Computed values

trigonal NiHfTeO6 (space group P-31c)
functional: r²SCAN+U
C11: 297 GPa
C12: 151 GPa
C13: 74.6 GPa
C33: 170 GPa
C44: 54.0 GPa
C15: -13.9 GPa

monoclinic Ga3AlPSb3 (space group Cm)
functional: MACE-MPA-0 (machine-learned potential)
remark: without LO-TO splitting
top zone-centre optical mode: 375 cm^-1

monoclinic RbAuH2S2 (space group Pm)
functional: rev-vdW-DF2
V/N: 21 A^3/atom

trigonal NbMo2SiC4 (space group P3m1), arsenic on the carbon site (AsC) (next to 3 Nb and 1 Si), 1/16 substitution
functional: r²SCAN
ΔE_sub: 1.1 eV